Computed values

Se5TaW (space group C2/c); DFT-r2SCAN; average first-shell bond length around the Se site 2.526 angstrom
amorphous Se-S-Ge-Si-Sb (24.2 at.% S, 15 at.% Ge, 14 at.% Si and 9 at.% Sb, balance Se); a learned potential; ρ_mass 3.510 g/cc; number density (ρN) 33.338 atoms/nm³; average number of nearest neighbors per atom 2.688
Ba2Sr4As3O2 (space group I4/mmm); r2SCAN+rVV10; reflectance at 450 nm 25 %; reflectance at 550 nm 17 %; reflectance at 633 nm 16 %; reflectance at 650 nm 15 %
Ba4CuGa4 (space group P42/nmc); DFT-r2SCAN; net spin moment 0.1 μB/atom
In2S2Te (space group I41md), negative charge carriers (e⁻); r2SCAN + SOC; maximum power factor divided by relaxation time at 600 K with a Seebeck coefficient magnitude of at least 100 μV/K 5.3 ×10¹⁰ W/(m K² s); maximum power factor divided by relaxation time at 900 K with a Seebeck coefficient magnitude of at least 100 μV/K 11 ×10¹⁰ W/(m K² s)
Bi7Br12Ir (space group R-3m); r2SCAN+rVV10; mean atoms-in-molecules (AIM) basin volume for Bi 25.8 Å^3; mean atoms-in-molecules (AIM) basin volume for Ir 25.1 Å^3; mean atoms-in-molecules (AIM) basin volume for Br 38.1 Å^3
AuHfTe3Tl (space group P21/m); r2SCAN+rVV10; mean atoms-in-molecules (AIM) basin volume for Tl 30.0 Å^3; mean atoms-in-molecules (AIM) basin volume for Au 23.3 Å^3; mean atoms-in-molecules (AIM) basin volume for Hf 14.7 Å^3; mean atoms-in-molecules (AIM) basin volume for Te 35.6 Å^3
Eu2IrLiO6 (0 0 1) surface (space group P21/c), top layer 2 O, then LiIr and, on the other side, top layer Eu2O2, then 2 O; DFT-r2SCAN; average surface formation energy 1.45 J m-2; mean tensile surface stress averaged over in-plane directions 0.6 N/m
Ga3O6Zr (space group R-3); DFT-r2SCAN; E_f -2.4 eV/atom
B14Se5 (space group Cm); r2SCAN+rVV10; rigidity modulus 64 GPa; Young's modulus E 155 GPa
Ag3Li2O6Pu (space group C2/m), at 300 K; DFT-r2SCAN; median phonon MFP for thermal transport 40 nm; median velocity of the phonons responsible for heat conduction 3.3 km/s; median lifetime of the phonons responsible for heat conduction 13 ps
LiPdZr (space group P4/nmm); DFT-r2SCAN; PDOS(EF) of zirconium 4d orbitals per eV per atom of Zr 0.62; PDOS(EF) of palladium 4d orbitals per eV per atom of Pd 0.11
Y2Au2Bi (space group P4/mbm); r2SCAN+rVV10; DOS at EF with SOC 0.42 per eV per atom
HfNi4Sc2Si4 (space group Immm); DFT-r2SCAN; mean atoms-in-molecules (AIM) basin volume for Sc 9.9 Å^3; mean atoms-in-molecules (AIM) basin volume for Hf 14.1 Å^3; mean atoms-in-molecules (AIM) basin volume for Ni 13.4 Å^3; mean atoms-in-molecules (AIM) basin volume for Si 16.4 Å^3
FrRbS3V (space group C2/m); r2SCAN+rVV10; E_f -1.4 eV/atom
MgSe2Zn (space group Cm), Zn on the Se site, site 2a at 0.93 0 0.32; DD-RSH-CAM (remark: further charges may be stable); (2+/+) double donor level above the valence band 2.15 eV; (2+/+) double donor level below the conduction band 1.63 eV; (+/0) donor level above the valence band 2.33 eV; (+/0) donor level below the conduction band 1.44 eV; (0/−) acceptor level above the valence band 3.30 eV; (0/−) acceptor level below the conduction band 0.48 eV